benitoite-type BaTiSi3O9
functional: GGA-PBE
unit cell volume (28 atoms): 387.5 Å³

LiH [Fm-3m]
functional: MACE-MPA-0 (machine-learned potential)
unit cell volume: 63.87 Å³
number of formula units Z: 4